Calculated properties

| formula | space group | theory | result |
|---|---|---|---|
| Pt2Ni2Pd | Cm | EAM (force field) | unit-cell volume 131.8 Å³; number of atoms in the cell 10; volume per atom 13.18 Å³ |
| TiAgPtAl | I-4m2 | r2SCAN+rVV10 | cell volume (8 atoms) 123.8 Å³; volume per atom 15.47 Å³ |
| BaLaTi2O6 | Fm-3m | GGA-PBE | unit cell volume (Z = 4) 506.4 Å³ |
| Ta4Nb4NiPd3 | I4mm | GGA-PBEsol | unit cell volume (Z = 2) 389.7 Å³ |
| FeNiB2 | I41md | r²SCAN | unit cell volume (Z = 4) 128.3 Å³ |
| BiSbSeTe2 | R3m | SevenNet-l3i5+D3(BJ) (machine-learned potential) | volume of the conventional unit cell (hexagonal axes, 15 atoms) 459.4 Å³; volume per atom 30.63 Å³ |
| La2Cr2B3 | Cm | r²SCAN | unit cell volume 1486 Å³; number of atoms in the cell 84 |
| CuNiZn2S8 | P-1 | r²SCAN | unit cell volume 197.4 Å³; number of atoms in the cell 12; volume per atom 16.45 Å³ |
| cadmium selenite | Pnma | GGA-PBEsol | volume of the conventional unit cell (Z = 4) 270.2 Å³ |
| Rb2PdHg2Cl8 | C2/m | HSE | unit-cell volume 792.3 Å³; number of atoms in the cell 26; volume per atom 30.47 Å³ |
| In3GaTeSe3 | R3m | rev-vdW-DF2 | volume of the unit cell (hexagonal axes) 720.0 Å³; number of atoms in the cell 24; volume per atom 30.00 Å³ |
| CsO3Cl | R3m | PBE+D3 | unit-cell volume (hexagonal axes) 287.5 Å³; number of formula units Z 3 |